DFT results

## Sn$_{3}$Hf deposited on Al$_{2}$O$_{3}$
DFT (r2SCAN) results
remark: a learned potential made the glass; this method failed a lab check: effective work function on HfO₂
effective gate work function φ$_{m}$,eff: 4.286 eV

## crystalline V3Pt on amorphous ZrO2 with 7 O/nm² between them
DFT (r2SCAN) results
remark: a learned potential made the glass; this method failed its lab check
effective gate work function φ$_{m}$,eff: 4.302 eV

## Hf$_{3}$Nb deposited on SiO$_{2}$
DFT (r2SCAN) results
remark: a learned potential made the glass
effective gate work function φ$_{m}$,eff: 3.743 eV
work function Φ of the detached electrode: 3.518 eV
unrelaxed work of separation: 2.900 J m⁻²

## largely disordered LuMo deposited on Al$_{2}$O$_{3}$, with 2 interfacial O atoms per nm²
DFT (r2SCAN) results
remark: a learned potential made the glass; this method failed its lab check
effective gate work function φ$_{m}$,eff: 3.388 eV

## La$_{3}$Ni deposited on HfO$_{2}$
DFT (r2SCAN) results
remark: a learned potential made the glass; this method failed a lab check: effective work function on HfO₂
effective gate work function φ$_{m}$,eff: 3.35 eV

## WSi$_{3}$ deposited on HfO$_{2}$
DFT (r2SCAN) results
remark: a learned potential made the glass; this method failed a lab check: effective work function on HfO₂
effective gate work function φ$_{m}$,eff: 3.886 eV

## Ni$_{3}$Zr deposited on HfO$_{2}$
DFT (r2SCAN) results
remark: a learned potential made the glass; this method failed a lab check: effective work function on HfO₂
effective gate work function φ$_{m}$,eff: 3.924 eV

## crystalline Nb3W on amorphous Al2O3
DFT (r2SCAN) results
remark: a learned potential made the glass; this method failed its lab check
effective gate work function φ$_{m}$,eff: 4.033 eV

## Co3Ir on amorphous HfO2
DFT (r2SCAN) results
remark: a learned potential made the glass; this method failed a lab check: effective work function on HfO₂
effective gate work function φ$_{m}$,eff: 4.355 eV

## crystalline Mo$_{3}$Y deposited on ZrO$_{2}$
DFT (r2SCAN) results
remark: a learned potential made the glass; this method failed its lab check
effective gate work function φ$_{m}$,eff: 3.365 eV

## Nb3Zr on amorphous Al2O3
DFT (r2SCAN) results
remark: a learned potential made the glass; this method failed a lab check: effective work function on HfO₂
effective gate work function φ$_{m}$,eff: 3.732 eV

## crystalline CrIr deposited on HfO$_{2}$, with 7 interfacial O atoms per nm²
DFT (r2SCAN) results
remark: a learned potential made the glass; this method failed its lab check
effective gate work function φ$_{m}$,eff: 5.130 eV

## Y on amorphous HfSiO4
DFT (r2SCAN) results
remark: a learned potential made the glass; this method failed a lab check: effective work function on HfO₂
effective gate work function φ$_{m}$,eff: 3.68 eV

## Ga3Ta on amorphous SiO2
DFT (r2SCAN) results
remark: a learned potential made the glass
effective gate work function φ$_{m}$,eff: 4.32 eV
work function Φ of the detached electrode: 4.38 eV
unrelaxed work of separation: 0.157 J m⁻²

## BaPt deposited on Al$_{2}$O$_{3}$
DFT (r2SCAN) results
remark: a learned potential made the glass; this method failed a lab check: effective work function on HfO₂
effective gate work function φ$_{m}$,eff: 3.35 eV

## largely disordered LaPt deposited on Al$_{2}$O$_{3}$, with 2 interfacial O atoms per nm²
DFT (r2SCAN) results
remark: a learned potential made the glass; this method failed its lab check
effective gate work function φ$_{m}$,eff: 3.238 eV

## Ba$_{3}$Hf deposited on HfO$_{2}$
DFT (r2SCAN) results
remark: a learned potential made the glass; this method failed a lab check: effective work function on HfO₂
effective gate work function φ$_{m}$,eff: 3.34 eV

## crystalline CuRu on amorphous ZrO2 with 4.5 O/nm² between them
DFT (r2SCAN) results
remark: a learned potential made the glass; this method failed its lab check
effective gate work function φ$_{m}$,eff: 5.026 eV

## MoSi deposited on Al$_{2}$O$_{3}$
DFT (r2SCAN) results
remark: a learned potential made the glass; this method failed a lab check: effective work function on HfO₂
effective gate work function φ$_{m}$,eff: 4.388 eV

## crystalline VN deposited on Al$_{2}$O$_{3}$
DFT (r2SCAN) results
remark: a learned potential made the glass; this method failed its lab check
effective gate work function φ$_{m}$,eff: 4.089 eV

## Pt3Tl on amorphous HfO2
DFT (r2SCAN) results
remark: a learned potential made the glass; this method failed a lab check: effective work function on HfO₂
effective gate work function φ$_{m}$,eff: 4.63 eV

## CaIr deposited on HfO$_{2}$
DFT (r2SCAN) results
remark: a learned potential made the glass; this method failed a lab check: effective work function on HfO₂
effective gate work function φ$_{m}$,eff: 3.36 eV

## crystalline TiN deposited on Al$_{2}$O$_{3}$, with 7 interfacial O atoms per nm²
DFT (r2SCAN) results
remark: a learned potential made the glass; this method failed its lab check
effective gate work function φ$_{m}$,eff: 5.658 eV